| Crystal | Symmetry | Theory | Remark | Result |
|---|---|---|---|---|
| Ba2 Ga3 Pd1 Zn4 | P-4m2, tetragonal | r2SCAN meta-GGA | - | unscreened plasma energy of the conduction electrons 4.31 eV; minimum unscreened plasma energy over polarizations 2.97 eV; lowest plasmon frequency 10.97 eV; LSPR quality factor −ε′/ε″ (λ = 633 nm) 0.32; fraction of incident sunlight absorbed by an opaque specimen 38 %; daylight transmittance of a 10 nm film 28 % |
| amorphous Ge–Si–Te–S (22 at.% Ge, 24 at.% Si, 6 at.% Te and 48 at.% S) | - | r2SCAN+rVV10 | a learned potential made the glass; this method failed its lab check; its conductivities tend to be low | AF thermal conductivity at 600 K 0.216 W/mK |